With r²SCAN + SOC, we obtain for monoclinic RbSb₂ (C2/m) (remark: The undoped crystal's own electrons and holes change the coefficient by 10 μV/K or more up to 10¹⁸ per cm³ at 600 K and up to 10¹⁹ at 900 K, and the second set's often at heavier doping and lower temperature too. Those values, of which some even have their sign reversed, hang on the gap, and on giving electrons and holes the same relaxation time. r2SCAN usually makes a gap too narrow. HSE06 gives these bands a gap of 0.83 eV) a Seebeck coeff. (intrinsic, 3rd most conductive direction, 300 K) of 155 uV/K, a Seebeck coeff. (intrinsic, 3rd most conductive direction, 600 K) of 50 uV/K and a Seebeck coeff. (intrinsic, 3rd most conductive direction, 900 K) of 37 uV/K.

With r²SCAN+rVV10 with HSE06 band edges, we obtain for a film of monoclinic Bi₂Se₃O₁₀(100) on monoclinic ZnAs₂(100) a valence band lineup (film measured from the substrate) of -4.46 eV.

With DFT (r2SCAN), we obtain for rhombohedral AgSeS (R3m) a PDOS(E_F) of silver 4d orbitals per eV per atom of Ag of 0.20, a PDOS(E_F) of selenium 4p orbitals per eV per atom of Se of 0.65 and a PDOS(E_F) of sulfur 3p orbitals per eV per atom of S of 0.48.

Calculations on Sr2Fe3O3S2 (Pbam) with DFT (r2SCAN) yield a bulk modulus B of 93 GPa.

With r²SCAN+U, we obtain for a (101̄) slab of monoclinic CaLaCrWO₆ (Pc) (top layer a half layer of O, then O, CaLaCrW, O, 2 O and 2 O, from the bulk band edges) a surface ionization energy of 4.11 eV.

Calculations on monoclinic LuYB₂O₆ (C2/m) with r²SCAN0 yield a calculated smallest direct gap of 8.34 eV, a ρ of 6.01 g/cm3 and a decomposition energy (negative if stable) of 2 meV per atom.

With DFT (r2SCAN), we obtain for rhombohedral Ga₇S₁₀ (R32) an electron band mass of 1.10 m_0.

With DFT (r2SCAN), we obtain for tetragonal Ni₉InGe₂ (P4/mmm) a DOS at E_F of 0.69 per eV per atom.

With r²SCAN+rVV10 with HSE06 band edges, we obtain for P-4m2 InGaAs2(112) [zincblende (110)] on P-4m2 AlGaAs2(100) [zincblende (110)], fit 3 (remark: not checked against measurements) a valence band lineup (film measured from the substrate) of 0.41 eV and a conduction band lineup (film measured from the substrate) of -0.78 eV.

With DFT (r2SCAN), we obtain for tetragonal TaVO₅ (P4/n) (remark: without LO-TO splitting) a top zone-centre optical mode of 992 cm^-1.

With r²SCAN+rVV10, we obtain for orthorhombic RbBi₃S₅ (Pnma) a bulk modulus B of 36 GPa.

With DFT (r2SCAN), we obtain for tetragonal NbMo₇ (P4/mmm) an ω_p (E ∥ a) of 6.7 eV and a Drude plasma energy ħω_p in the c direction of 6.8 eV.

With r²SCAN+rVV10, we obtain for a-Sb₅Te₂₃Se₇₂ (remark: a learned potential made the glass) a mass density of 4.824 g/cm3, a Young modulus of 15.700 GPa, an average number of nearest neighbors per atom of 2.163, an average distance between bonded atoms of 2.530 Å and an energy of formation from the elements of 0.077 eV atom⁻¹.

With DFT (r2SCAN), we obtain for tetragonal MgAg₂Sb (I4/mmm) a bandwidth of hyperbolic dispersion of 0.00 eV and a mean imaginary dielectric constant ε₂ due to interband transitions at wavelengths of 800 to 2500 nm of 28.

With r²SCAN+rVV10, we obtain for C8H6CdCl2N4 (Cmcm) a C–H nearest-neighbor distance of 1.08 Å, a C–N nearest-neighbor distance of 1.33 Å, a shortest N–N distance of 1.33 Å, a shortest C–C distance of 1.39 Å, a Cd–N nearest-neighbor distance of 2.36 Å and a Cd–Cl nearest-neighbor distance of 2.59 Å.

Calculations on trigonal Ag₂F(011̄1) with a hexagonal V₂GaC(101̄0) overlayer with r²SCAN+rVV10 yield a work of separation per unit area of 1.70 J/m^2, a shortest nearest-neighbour distance across the interface of 1.89 Å and a Φ(film) − Φ(substrate) of -0.325 eV.

Calculations on cubic Nb₃Mo₅ (Im3̄m) with DFT (r2SCAN) yield a phonon energy ħω below which 50% of the resistivity ρ(77 K) arises of 22 meV.

Calculations on triclinic C₁₀H₁₀O₄S₂ (P1̄) (2 GPa) with r²SCAN+D3(BJ) yield an electron band mass of 1.43 m_0.

With DFT (PBEsol), we obtain for Pb substituting for Ag in AgNi2AsO6 (R3) (1 in 4) (remark: doubtful: the moment doesn't fit the electron count, so bands are partly filled on this k-mesh) a total spin moment per cell of 5.104 μB and a maximum local spin moment of 1.366 μB.

With DFT (r2SCAN), we obtain for Sr4InGa (P-1) a 5s-projected electron count per In site in the occupied bands of 1.7, a centre of gravity of the occupied In 5s states with respect to the Fermi energy of -5.06 eV, a 5p-projected electron count per In site in the occupied bands of 3.6, a centre of gravity of the occupied In 5p states with respect to the Fermi energy of -0.83 eV, a 4s-projected electron count per Ga site in the occupied bands of 1.5 and a centre of gravity of the occupied Ga 4s states with respect to the Fermi energy of -5.71 eV.

Calculations on PbMgBiH (P4/nmm) with DFT (PBEsol) yield a calculated band-gap energy of 0.00 eV.

Calculations on a C dopant on a Bi site (C(Bi)) in orthorhombic Ba₂MgBi₂ (Cmc2₁) (4a site at x = 0, y = 0.17, z = 0.73, growth conditions giving the lowest defect formation energy) with r²SCAN+rVV10 with HSE06 band edges yield an E_form (E_F at midgap) of 2.98 eV.

Calculations on rhombohedral Mg₃Zr₂ (R3̄m) ((0001) biaxial strain, ε_∥ = +3%, ε_⊥ = 0) with PET-MAD-S 1.6 (machine-learned potential) yield a lowest ω_opt(Γ) (< 0 if imaginary) of 57.70 cm^-1.

Calculations on tetragonal InSn₂Bi (I4/mmm) with r²SCAN+rVV10 yield a PDOS(E_F) of indium 5s orbitals per eV per atom of In of 0.097, a PDOS(E_F) of indium 5p orbitals per eV per atom of In of 0.36, a PDOS(E_F) of tin 5s orbitals per eV per atom of Sn of 0.088, a PDOS(E_F) of tin 5p orbitals per eV per atom of Sn of 0.50, a PDOS(E_F) of bismuth 6s orbitals per eV per atom of Bi of 0.037 and a PDOS(E_F) of bismuth 6p orbitals per eV per atom of Bi of 0.66.

Calculations on monoclinic Hf₂(PO₄)₂(SO₄) (Cc) with r²SCAN shifted to the HSE06 gap yield a refractive index extrapolated to infinite wavelength of 1.62, an ε_∞ of 2.61, a real refractive index (589 nm) of 1.63, a birefringence Δn at long wavelengths of 0.011, a double refraction for 589 nm light of 0.012 and a ν_d of 57.

With DFT (r2SCAN), we obtain for rhombohedral BiMg₂ZrO₆ (R3) a saturation magnetic polarisation J_s of 0.097 T.

Calculations on cubic Sr₄Fe₃InO₁₂ (Im3̄m) with DFT (r2SCAN) yield a magnon bandwidth of 224 meV.

With DFT (r2SCAN), we obtain for GaAlN2 (I-42d) (+2.4% biaxial strain in the (100) plane) a mean atomic volume of 11.1 Å³ per atom.

Calculations on a-Si₇C₅₃H₄₀ (at.%, density 1.831 g/cm³) with r²SCAN+rVV10 (remark: a learned potential made the glass) yield a Young modulus of 98.768 GPa, an average number of nearest neighbors per atom of 3.444, an average distance between bonded atoms of 1.598 Å, an energy of formation from the elements of 0.154 eV atom⁻¹ and a pressure P of 2.899 GPa.

With DFT (r2SCAN), we obtain for orthorhombic Zr₂Zn₂Sn (Cmmm) a L* of 76, a CIELAB a* of 3, a CIELAB b* of 1 and a C* of 3.

With DFT (r2SCAN), we obtain for rhombohedral Al₈As₃Sb₅ (R3m) (ordered R3m structure with 12% unlike-atom pairs) a calculated band-gap energy of 0.79 eV.

Calculations on orthorhombic ZrP₂S₇ (Fddd) with r²SCAN+rVV10 yield a calculated direct band gap deformation potential ∂E_g,dir/∂ln V of 2.87 eV and a hydrostatic bulk modulus of 17.9 GPa.